First-principles data

Calculations on In5GaNAs5 (P3m1) with optB88-vdW yield a cell volume V of 324.2 Å³ and a number of formula units Z of 1.

With PET-OMat-S (machine-learned potential), we obtain for Li2PbGeSe4 (I-42m) a conventional cell volume (Z = 2) of 393.1 Å³.

With DFT (PBEsol), we obtain for orthorhombic Na2HfF6 (Immm) a cell volume of 224.9 Å³, a number of atoms in the cell of 18 and a volume per atom of 12.50 Å³.

Calculations on Ti3AlC2 (P63/mmc) with PET-OMat-S (machine-learned potential) yield a cell volume V (Z = 2) of 153.2 Å³.

With revPBE, we obtain for Li2GeO3 (Cmc21) a conventional cell volume (Z = 4) of 274.1 Å³.

With MACE-MPA-0 (machine-learned potential), we obtain for PdHg2Zn (Pmm2) a unit cell volume (Z = 1) of 75.51 Å³.

Calculations on spinel MgCr2O4 with PBE0 yield a unit-cell volume (56 atoms) of 576.8 Å³.

With rev-vdW-DF2, we obtain for cubic Ta3VC4 (Pm-3m) a unit cell volume of 85.57 Å³ and a number of atoms in the cell of 8.

Calculations on VO (P63/mmc) with hybrid DFT (HSE06) yield a unit cell volume (4 atoms) of 39.32 Å³.

Calculations on monoclinic PbZn3TeS3 (Pm) with DFT (r2SCAN) yield a unit cell volume of 194.5 Å³ and a number of formula units Z of 1.

Calculations on Sc2Co (I4/mcm) with rVV10 yield a unit cell volume (12 atoms) of 223.4 Å³.

Calculations on monoclinic SmTm9Bi2Pt2Sn7Ge2SiO42 (C2/m) with DFT (r2SCAN) yield a unit-cell volume of 1589 Å³ and a number of atoms in the cell of 132.

Calculations on tetragonal TiTaCo6 (P4/mmm) with DFT-LDA yield a unit cell volume of 87.63 Å³ and a number of formula units Z of 1.

Calculations on cubic BaSr3O4 (Pm-3m) with DFT (r2SCAN) yield a cell volume of 146.5 Å³, a number of formula units Z of 1 and a volume per atom of 18.31 Å³.

With rev-vdW-DF2, we obtain for rhombohedral LuOCl (R-3m) a unit cell volume (hexagonal axes, 18 atoms) of 330.5 Å³ and a volume per atom of 18.36 Å³.

Calculations on rock salt TiN with DFT (PBE) yield a conventional cell volume of 76.67 Å³, a number of atoms in the cell of 8 and a volume per atom of 9.584 Å³.